Calculated properties

When the (2 1 0) face of MoPt3Si4 (space group Pnma) is calculated with PBEsol, the surface energy σ is 2.01 J/m^2.
We ran PBEsol on the (0 0 1) face of Li2O (space group P42/mnm) (13.8 Å thick film) and found that its surface energy σ is 1.22 J/m^2.
When the (31-2) surface of SnI2Br2 (space group C2/c) is calculated with r²SCAN+rVV10, the surface energy σ is 0.12 J/m^2.
When the (010) surface of AgGaO2 (space group Pna21) (7.1 Å film) is calculated with PET-MAD-S 1.6 (machine-learned potential), the surface energy σ is 1.16 J/m^2.
We ran r2SCAN on the (10-10) face of alpha-Si3N4 and found that its surface energy σ is 3.01 J/m^2. As measured, Si3N4 (phase not stated) has a mean surface energy of 1.8 J/m² (powder, clean, not oxidised).
We ran r²SCAN+rVV10 on the (001) surface of Nb3Si5As (space group C2) and found that its surface energy σ is 2.14 J/m^2.
We ran r2SCAN on the (2 1 1) face of Ta2VRh (space group Fm-3m) and found that its surface energy σ is 2.88 J/m^2.
When the (3 1 0) face of MoMn4C2 (space group C2/c) is calculated with r2SCAN, the surface energy σ is 1.96 J/m^2.
We ran r2SCAN on the (10-12) face of In2BP3O12 (space group P63/m) and found that its surface energy σ is 0.95 J/m^2.
We ran r2SCAN on the (1 0 1) face of Ba3GeO5 (space group I4/mcm) (remark: may be polar) and found that its surface energy σ is 1.01 J/m^2.
When the (10-11) surface of Re2C (space group P63/mmc) is calculated with r2SCAN, the surface energy σ is 3.84 J/m^2.
When the (111) surface of NbPtAl (space group F-43m) is calculated with r2SCAN (remark: may be polar), the surface energy σ is 2.01 J/m^2.
We ran r2SCAN on the (1 1 0) face of In2SnTe (space group I-42d) and found that its surface energy σ is 0.38 J/m^2.
When the (0 2 1) face of Hf2GaAl (space group P21/c) is calculated with r2SCAN, the surface energy σ is 1.75 J/m^2.
We ran r2SCAN on the (0 1 1) face of YCo3P2 (space group Pmmn) (CoP-terminated, with Co beneath) and found that its surface energy σ is 1.98 J/m^2.
When the (10-11) face of LiTl2CrF6 (space group P-3m1) is calculated with r2SCAN, the surface energy σ is 0.26 J/m^2.
We ran r2SCAN on the (1 0 1) face of weberite-type La3TaO7 (terminated by a half-occupied layer of O, with O and O beneath) and found that its surface energy σ is 0.89 J/m^2.
We ran HSE06 on the (1 0 0) face of Au8In (space group C2/m) (8.6 Å thick film) (remark: doubtful: it includes the strain energy of another functional's geometry) and found that its surface energy σ is 0.94 J/m^2.
When the (11-20) face of AlB2-type TbB2 (8.0 Å thick film) is calculated with PBEsol, the surface energy σ is 2.38 J/m^2.
We ran r2SCAN on the (2 1 1) face of ErPd2Ge (space group Pnma) and found that its surface energy σ is 1.36 J/m^2.
We ran LDA on the (10-10) face of Ca2Zn3Al (space group P63/mmc) (4.8 Å thick film) (remark: doubtful: it includes the strain energy of another functional's geometry) and found that its surface energy σ is 1.27 J/m^2.
We ran r2SCAN on the (1 0 0) face of Rb2TiO2(OH)2 (space group C2/c) and found that its surface energy σ is 0.28 J/m^2.
We ran PBEsol on the (0 1 0) face of Pt4CuAl (space group Cmmm) and found that its surface energy σ is 1.90 J/m^2.
We ran r2SCAN on the (11-20) face of PbCd2STe2 (space group P3m1) (11.7 Å thick film) and found that its surface energy σ is 0.21 J/m^2.